[r2SCAN] orthorhombic ScCuSi (Pnma): conventional cell volume (12 atoms) = 186.5 Å³
[r2SCAN] monoclinic Na₈Pd₉Pb₃ (C2/m): unit cell volume = 874.8 Å³, number of formula units Z = 2, volume per atom = 21.87 Å³
[PBEsol] tetragonal Pb₂FeNbO₆ (P4/mmm): unit cell volume (Z = 1) = 123.6 Å³, volume per atom = 12.36 Å³
[r2SCAN-L] cubic RuBe₄Al (F4̄3m): unit cell volume = 227.8 Å³, number of formula units Z = 4